Ba2Sc2O5 (Pbam, no. 55)
functional: r2SCAN
vibrational entropy (50 K): 17.1 J/(mol K)
vibrational entropy (100 K): 59.4 J/(mol K)
vibrational entropy (200 K): 145.8 J/(mol K)
vibrational entropy (298 K): 214.2 J/(mol K)
vibrational entropy (600 K): 355.5 J/(mol K)
vibrational entropy (1000 K): 467.1 J/(mol K)

Sr(OH)Cl (P63mc)
functional: r2SCAN
vibrational entropy (50 K): 11.2 J/(mol K)
vibrational entropy (100 K): 34.4 J/(mol K)
vibrational entropy (200 K): 74.0 J/(mol K)
vibrational entropy (298 K): 103.2 J/(mol K)
vibrational entropy (600 K): 161.2 J/(mol K)
vibrational entropy (1000 K): 206.4 J/(mol K)

Cu2InAlSe2S2 (P1, no. 1)
functional: r2SCAN
vibrational entropy (50 K): 35.2 J/(mol K)
vibrational entropy (100 K): 96.0 J/(mol K)
vibrational entropy (200 K): 195.2 J/(mol K)
vibrational entropy (298 K): 265.6 J/(mol K)
vibrational entropy (600 K): 398.4 J/(mol K)
vibrational entropy (1000 K): 499.2 J/(mol K)

TlNdSe2 (R-3m, no. 166)
functional: r²SCAN+rVV10
vibrational entropy (50 K): 39.6 J/(mol K)
vibrational entropy (100 K): 88.0 J/(mol K)
vibrational entropy (200 K): 150.0 J/(mol K)
vibrational entropy (298 K): 188.8 J/(mol K)
vibrational entropy (600 K): 257.6 J/(mol K)
vibrational entropy (1000 K): 308.4 J/(mol K)

MnPt3O6 (Cmmm)
functional: r²SCAN+U
vibrational entropy (50 K): 11 J/(mol K)
vibrational entropy (100 K): 46 J/(mol K)
vibrational entropy (200 K): 119 J/(mol K)
vibrational entropy (298 K): 184 J/(mol K)
vibrational entropy (600 K): 330 J/(mol K)
vibrational entropy (1000 K): 450 J/(mol K)

Mg2SnVO6 (P1)
functional: r²SCAN+U
vibrational entropy (50 K): 4 J/(mol K)
vibrational entropy (100 K): 25 J/(mol K)
vibrational entropy (200 K): 91 J/(mol K)
vibrational entropy (298 K): 156 J/(mol K)
vibrational entropy (600 K): 303 J/(mol K)
vibrational entropy (1000 K): 424 J/(mol K)

O3-NaRhO2
functional: r2SCAN
vibrational entropy (50 K): 2.4 J/(mol K)
vibrational entropy (100 K): 12.8 J/(mol K)
vibrational entropy (200 K): 42.4 J/(mol K)
vibrational entropy (298 K): 70.0 J/(mol K)
vibrational entropy (600 K): 130.8 J/(mol K)
vibrational entropy (1000 K): 179.6 J/(mol K)

Ba5SrTe6 (C2/m, no. 12)
functional: r²SCAN+rVV10
vibrational entropy (50 K): 119 J/(mol K)
vibrational entropy (100 K): 278 J/(mol K)
vibrational entropy (200 K): 472 J/(mol K)
vibrational entropy (298 K): 589 J/(mol K)
vibrational entropy (600 K): 797 J/(mol K)
vibrational entropy (1000 K): 949 J/(mol K)

In3AsP2 (Cc, no. 9)
functional: r²SCAN+rVV10
vibrational entropy (50 K): 30.0 J/(mol K)
vibrational entropy (100 K): 76.2 J/(mol K)
vibrational entropy (200 K): 150.6 J/(mol K)
vibrational entropy (298 K): 203.4 J/(mol K)
vibrational entropy (600 K): 303.0 J/(mol K)
vibrational entropy (1000 K): 378.6 J/(mol K)

diopside (calcium magnesium metasilicate) (CaMgSi2O6) (C2/c, no. 15)
functional: r2SCAN
vibrational entropy (50 K): 4 J/(mol K)
vibrational entropy (100 K): 25 J/(mol K)
vibrational entropy (200 K): 85 J/(mol K)
vibrational entropy (298 K): 142 J/(mol K)
vibrational entropy (600 K): 278 J/(mol K)
vibrational entropy (1000 K): 395 J/(mol K)
observed: standard entropy 143.1 J/(mol K) (298 K)

HfGa2 (I41/amd)
functional: r2SCAN
vibrational entropy (50 K): 11.1 J/(mol K)
vibrational entropy (100 K): 38.1 J/(mol K)
vibrational entropy (200 K): 80.4 J/(mol K)
vibrational entropy (298 K): 108.6 J/(mol K)
vibrational entropy (600 K): 159.6 J/(mol K)
vibrational entropy (1000 K): 197.4 J/(mol K)

lanthanum oxytelluride (La2O2Te) (P63/mmc, no. 194)
functional: r2SCAN
vibrational entropy (50 K): 16.5 J/(mol K)
vibrational entropy (100 K): 52.5 J/(mol K)
vibrational entropy (200 K): 113.0 J/(mol K)
vibrational entropy (298 K): 156.5 J/(mol K)
vibrational entropy (600 K): 239.0 J/(mol K)
vibrational entropy (1000 K): 302.0 J/(mol K)